Simulation summary

As measured, BeTe (zinc blende, F-43m) at ambient pressure has a linear thermal expansion coefficient of 7.66 10⁻⁶/K (300 K). According to PBEsol, B3 BeTe (at 6 GPa) has a mean linear thermal expansion coefficient at 300 K of 4.653 10⁻⁶/K, a mean Grüneisen parameter at 300 K of 0.722, a heat capacity at constant pressure at 300 K of 39.50 J/(mol K) and an entropy at 298.15 K of 50.22 J/(mol K).
At the PBEsol, quasi-harmonic to first order, at constant pressure, with the electrons' part, if any level, Tl2Ba2O3 in I213 shows a heat capacity at constant pressure at 300 K by PBEsol of 169.4 J/(mol K).
According to PBEsol, harmonic, at constant volume, Li3YSb2 in P-3m1, no. 164 (element: Sb) has a harmonic heat capacity at 298 K by PBEsol of 134.4 J/(mol K).
At the PET-OMat, anharmonic (SCPH), at 300 K, on a structure that the potential relaxed and DFT didn't level, LaZn2Ga2 in I4/mmm, no. 139 (temperature: 300) shows a volume at 300 K by SCPH in a learned potential of 20.31 Å³ per atom and a vibrational entropy at 300 K by SCPH in a learned potential of 198.0 J/(mol K).
Measurements on NiSb (P63/mmc) find a heat capacity of 49.7 J/(mol K) (B8, 298 K). According to PBEsol, breithauptite (NiSb) in P63/mmc, no. 194 has a lowest optical phonon at the zone centre (negative if imaginary) of 133.3 cm⁻¹, a mean linear thermal expansion coefficient at 300 K of 12.04 10⁻⁶/K, a thermal expansion coefficient across the c axis at 300 K of 11.61 10⁻⁶/K, a thermal expansion coefficient along the c axis at 300 K of 12.89 10⁻⁶/K, a mean Grüneisen parameter at 300 K of 1.960 and a heat capacity at constant pressure at 300 K of 49.24 J/(mol K).
At the PET-OMAD-S (machine-learned potential) level, Al2GaN3 in I4/mmm, no. 139 shows a lowest optical phonon at the zone centre (negative if imaginary) of 202.2 cm⁻¹, a mean linear thermal expansion coefficient at 300 K of 8.976 10⁻⁶/K, a thermal expansion coefficient across the c axis at 300 K of 8.124 10⁻⁶/K, a thermal expansion coefficient along the c axis at 300 K of 10.68 10⁻⁶/K, a mean Grüneisen parameter at 300 K of 2.015 and a heat capacity at constant pressure at 300 K of 107.76 J/(mol K).
At the PBEsol level, ScGaN2 in P3m1, no. 156 shows a lowest optical phonon at the zone centre (negative if imaginary) of 144.7 cm⁻¹, a mean linear thermal expansion coefficient at 300 K of 3.565 10⁻⁶/K, a mean Grüneisen parameter at 300 K of 0.696, a heat capacity at constant pressure at 300 K of 73.96 J/(mol K) and an entropy at 298.15 K of 70.36 J/(mol K).
At the r2SCAN+D4, harmonic level, (HF)4(ClF) in Cm shows a ratio of the lowest phonon gap's upper edge to its lower (1 if there is no gap) by r2SCAN of 1.52, a zero-point energy by r2SCAN of 140.8 meV per atom and a vibrational entropy at 298 K by r2SCAN of 242 J/(mol K).